Computed values

r²SCAN predicts that EuNi4B (P6/mmm) has a unit cell volume (12 atoms) of 150.2 Å³.
rVV10 gives ZnAlCl4 (P-1) a unit cell volume of 309.0 Å³ and a number of formula units Z of 2.
PET-OMat-S (machine-learned potential) predicts that W4CoP (P4/mcc) has a unit cell volume of 170.5 Å³ and a number of atoms in the cell of 12.
HSE06 gives Bi2S3 (R-3c) a unit cell volume (hexagonal axes, Z = 6) of 835.4 Å³.